First-principles data

Crystal  Space group  Functional  Result
Ba2MnZn2As2O2  I4/mmm  r²SCAN with spin–orbit coupling  magnetic anisotropy constant -0.12 MJ/m³; magnetic anisotropy energy -0.13 meV per magnetic atom
Hf2Fe2Co5  Fmmm  r²SCAN with spin–orbit coupling  magnetic anisotropy constant 4.01 MJ/m³; magnetic anisotropy energy 0.42 meV per magnetic atom; magnetic anisotropy field 8.9 T; magnetic hardness parameter 1.99; bound on the energy product 254 kJ/m³; spin magnetisation 1.13 T
Ni4IrCu3  P2/c  r²SCAN with spin–orbit coupling  magnetic anisotropy constant 1.91 MJ/m³; magnetic anisotropy energy 0.22 meV per magnetic atom; magnetic anisotropy field 13 T; magnetic hardness parameter 4.05; bound on the energy product 29 kJ/m³; spin magnetisation 0.38 T
ZrMnNiAl5  I4mm  r²SCAN with spin–orbit coupling  magnetic anisotropy constant -0.31 MJ/m³; magnetic anisotropy energy -0.23 meV per magnetic atom; spin magnetisation 0.32 T
K2CuF8  C2/m  r²SCAN with spin–orbit coupling  magnetic anisotropy constant 0.11 MJ/m³; magnetic anisotropy energy 0.11 meV per magnetic atom; spin magnetisation 0.07 T
NiAuS2  P63/mmc  r²SCAN with spin–orbit coupling  magnetic anisotropy constant -0.50 MJ/m³; magnetic anisotropy energy -0.22 meV per magnetic atom
Na3Mn2SbO6  C2/m  r²SCAN with spin–orbit coupling  magnetic anisotropy constant 0.091 MJ/m³; magnetic anisotropy energy 0.040 meV per magnetic atom
ScNb2Mn3  P4/mmm  r²SCAN with spin–orbit coupling  magnetic anisotropy constant 0.39 MJ/m³; magnetic anisotropy energy 0.083 meV per magnetic atom; magnetic anisotropy field 1.3 T; magnetic hardness parameter 0.97; bound on the energy product 104 kJ/m³; spin magnetisation 0.72 T